Calculated properties

Calculations on FeCo₂GeO₆ (R3) with r2SCAN+U yield an rms displacement of Co along c at 298 K of 0.063 Å, a root-mean-square displacement of cobalt perpendicular to the c axis at 298 K of 0.056 Å, an rms displacement of Fe along c at 298 K of 0.061 Å, a root-mean-square displacement of iron perpendicular to the c axis at 298 K of 0.060 Å, an rms displacement of Ge along c at 298 K of 0.057 Å and a root-mean-square displacement of germanium perpendicular to the c axis at 298 K of 0.052 Å. Calculations on AgSrSi₃ (I4mm) ((110) in-plane biaxial strain of -1.2%) with PET-MAD-S 1.6 (machine-learned potential) yield a lowest zone-centre optic mode frequency (negative when imaginary) of 93.37 cm-1. Calculations on CH₈CuN₂O₅P₂ (C2/c) with r2SCAN+rVV10 yield an elastic shear modulus of 10.3 GPa, a Young's modulus (Y) of 26.9 GPa, a Poisson's ratio of 0.31, a ρ of 2.38 g cm⁻³, a bulk modulus B of 19.3 GPa and an elastic anisotropy index Aᵁ of 4.4. Calculations on conduction-band electrons in Fe(C₄H₄N₈)(SCN)₂·2H₂O (P-1) with r2SCAN with spin–orbit coupling (remark: The undoped crystal's own electrons and holes change the coefficient by 10 μV/K or more up to 10¹⁹ per cm³ at 600 K and up to 10²⁰ at 900 K, and the second set's often at heavier doping and lower temperature too. Those values hang on the gap, and on giving electrons and holes the same relaxation time. r2SCAN usually makes a gap too narrow; The electrons are so heavy that they may hop rather than move in bands, which the calculation assumes) yield a thermoelectric power at 300 K and a carrier density of 1e+18 cm⁻³ of -702 μV/K, a thermoelectric power at 300 K and a carrier density of 1e+19 cm⁻³ of -504 μV/K, a thermoelectric power at 300 K and a carrier density of 1e+20 cm⁻³ of -307 μV/K and a thermoelectric power at 300 K and a carrier density of 1e+21 cm⁻³ of -114 μV/K. Calculations on C₇H₁₂AlBCl₆N₂ (P2₁) with r2SCAN with spin–orbit coupling yield a VB spin splitting of 3 meV and a spin-orbit-induced spin splitting in the conduction band of 0.00 meV. With r2SCAN, we obtain for VAlO₄ (P6₃mc) a V/N of 20.9 Å³ per atom. With r2SCAN with spin–orbit coupling, we obtain for p-type conduction in GaIn₂BiS₆ (P2₁/m) a thermoelectric power at 900 K and a carrier density of 1e+18 cm⁻³ of 776 μV/K, a thermoelectric power at 900 K and a carrier density of 1e+19 cm⁻³ of 578 μV/K, a thermoelectric power at 900 K and a carrier density of 1e+20 cm⁻³ of 380 μV/K and a thermoelectric power at 900 K and a carrier density of 1e+21 cm⁻³ of 186 μV/K. With r2SCAN with spin–orbit coupling, we obtain for p-type conduction in BeLiKF₄ (P6₃) (remark: The holes are so heavy that they may hop rather than move in bands, which the calculation assumes) a thermoelectric power at 300 K and a carrier density of 1e+18 cm⁻³ of 826 μV/K, a thermoelectric power at 300 K and a carrier density of 1e+19 cm⁻³ of 628 μV/K, a thermoelectric power at 300 K and a carrier density of 1e+20 cm⁻³ of 429 μV/K and a thermoelectric power at 300 K and a carrier density of 1e+21 cm⁻³ of 231 μV/K.